Calculations on TeO2F2 (space group P4/mmm) with r2SCAN+rVV10 yield an energy above hull of 133 meV/atom, a cohesive energy of 3.44 eV/atom, a density of 3.66 g/cm³ and a formation energy with spin-orbit coupling of -1.431 eV/atom.
Calculations on amorphous silicon boron zirconium oxide (Si<sub>0.53</sub>B<sub>0.36</sub>Zr<sub>0.11</sub>O<sub>1.82</sub>) with r2SCAN (remark: a learned potential made the glass) yield a static dielectric constant of 4.781.
With r2SCAN, we obtain for cubic Ni<sub>3</sub>CoSi<sub>8</sub> (space group Pm-3m) a mean linear thermal expansion (100 K) of 3.1 ppm/K, a mean linear thermal expansion (200 K) of 7.4 ppm/K, a mean linear thermal expansion (300 K) of 9.1 ppm/K, a mean linear thermal expansion (400 K) of 9.8 ppm/K, a mean linear thermal expansion (500 K) of 10.2 ppm/K and a mean linear thermal expansion (700 K) of 10.6 ppm/K.
With r2SCAN+U, we obtain for monoclinic Cs<sub>2</sub>CrCl<sub>5</sub>·4H<sub>2</sub>O (space group C2/c) a shear modulus of 8.1 GPa, a Young's modulus of 20.4 GPa, a Poisson ratio of 0.27, a density of 2.59 g/cm³, a hydrostatic bulk modulus of 14.1 GPa and a universal anisotropy index of 0.42.
Calculations on triclinic Cu<sub>3</sub>Na<sub>2</sub>Ge<sub>4</sub>O<sub>12</sub> (space group P-1) with HSE06 yield a sizes of the largest moments within atomic spheres (Cu) of 0.76 μB.
Calculations on monoclinic Mo<sub>2</sub>SbS<sub>2</sub> (space group P2<sub>1</sub>/m) with r2SCAN yield a formation energy of -0.6 eV/atom.
Calculations on KBaVS4 (space group P21/m) with r2SCAN+rVV10 yield an electron effective mass of 2.10 m_e.
Calculations on monoclinic La<sub>4</sub>Sr<sub>3</sub>Se<sub>8</sub> (space group C2/m) with r2SCAN+rVV10 yield a resistivity times mean free path along worst axis of 40.6 ×10⁻¹⁶ Ω m².
Calculations on P63/mmc Ti3Al(0001) on Pnma BaCu2S2(100) with r2SCAN+rVV10 with HSE06 band edges (remark: this method failed a lab check: a barrier's change between two metals on one substrate) yield an electron barrier of 0.96 eV and a hole barrier of 1.07 eV.
With PBEsol, we obtain for tetragonal AgTi<sub>2</sub> (space group I4/mmm) a density of states within about 0.4 eV of the Fermi level of 0.816 states/eV per atom.
With HSE06, we obtain for a (001) slab of orthorhombic AlCu<sub>5</sub>Ni<sub>6</sub> (space group Immm) (thickness t = 16.0 Å) a work function of 4.7 eV.
With r2SCAN, we obtain for Hf2Rh9Sn (space group P4/mmm) a plasma frequency of 4.63 eV, a rms Fermi velocity of 4.16 ×10⁵ m/s, a resistivity times mean free path of 10.2 ×10⁻¹⁶ Ω m², a lowest plasma frequency of 3.80 eV, a highest plasma frequency of 4.99 eV and a resistivity times mean free path along best axis of 8.89 ×10⁻¹⁶ Ω m².
With r2SCAN, we obtain for orthorhombic Au<sub>4</sub>Pd<sub>5</sub>Sc (space group Cmmm) a density of 13.91 g/cm³, an energy above competing phases of 42 meV/atom, a cohesive energy of 4.20 eV/atom and a states at Fermi level of 0.37 per eV per atom.
With r2SCAN, we obtain for triclinic In<sub>4</sub>Au<sub>5</sub>Mg (space group P1) a field gradient Vzz (Mg) of 1.70 ×10²¹ V/m², a field gradient's asymmetry (Mg) of 0.46, a quadrupole coupling size (Mg) of 8.16 MHz and a highest NQR line (Mg) of 2.36 MHz.
With AM05, we obtain for orthorhombic Au<sub>4</sub>NbTa (space group Cmmm) a density of states within about 0.4 eV of the Fermi level of 0.354 states/eV per atom.
With r2SCAN, we obtain for monoclinic Mo<sub>2</sub>Y<sub>2</sub>Si<sub>2</sub>C (space group C2/m) a magnetic moment of 0.0 μB/atom.
With r2SCAN, we obtain for Sc2FeSn6 (space group Cmmm) a states at the Fermi level of 0.35 per eV per atom.
Calculations on chalcopyrite silver aluminum telluride ((110) biaxial strain, ε = -0.8%) with PBEsol (remark: without LO-TO splitting) yield a highest zone-center phonon of 314 cm-1.
Calculations on a (110) slab of cubic Ti<sub>2</sub>NdKO<sub>6</sub> (space group Fm-3m) with r2SCAN+rVV10 yield a surface energy of 1.2 J/m2.
With r2SCAN, we obtain for orthorhombic Sn<sub>2</sub>AgCa<sub>3</sub> (space group Pnma) an electrons per atom (filled shells, Ag 4d) of 9.8, a band centre from the Fermi level (filled shells, Ag 4d) of -4.92 eV, an electrons per atom (filled shells, Sn 5s) of 1.7, a band centre from the Fermi level (filled shells, Sn 5s) of -7.02 eV, an electrons per atom (filled shells, Sn 5p) of 4.1 and a band centre from the Fermi level (filled shells, Sn 5p) of -1.50 eV.
With r2SCAN, we obtain for monoclinic NaPdO<sub>5</sub>As (space group C2/c) a quadrupole coupling size (As) of 11.3 MHz and a highest NQR line (As) of 6.08 MHz.
With r2SCAN+rVV10, we obtain for monoclinic HgAg<sub>2</sub>SiTeS<sub>3</sub> (space group Cm) a band centre from the valence band top (filled shells, Te 5s) of -11.35 eV, an electrons per atom (filled shells, Te 5p) of 4.5, a band centre from the valence band top (filled shells, Te 5p) of -2.70 eV, an electrons per atom (filled shells, S 3p) of 4.8 and a band centre from the valence band top (filled shells, S 3p) of -3.66 eV.
With r2SCAN, we obtain for geikielite (magnesium titanate) a static dielectric constant of 18. When MgTiO3 (R-3) is measured, the static permittivity is 17 (ceramic, at 5 GHz).
With PBEsol, we obtain for cubic beryllium telluride (space group Fm-3m) a density of states within about 0.2 eV of the Fermi level of 0.317 states/eV per atom, a mean Fermi velocity of 7.041 10⁵ m/s and an energy relative to the zinc blende structure of 446.8 meV/atom.